Cu2Te2S (C2/m), (001) plane strained biaxially by -1.5% by vdW-DF-cx → mean density of states in a window of roughly ±0.2 eV centred on E_F 0.517 states/eV per atom, strain energy 0.748 meV atom⁻¹, average in-plane stress (tensile positive) -0.273 GPa
Mo-Ni compound Mo3Ni2 (C2/m) by HSE06 → mean density of states in a window of roughly ±0.2 eV centred on E_F 0.382 states/eV per atom
In4AlAsSb4 (Imm2) by HISS → computed minimum direct band gap 0.825 eV
zirconium tungsten molybdenum oxide Zr4WMo7O32 (P1) by r²SCANh → computed energy gap 4.23 eV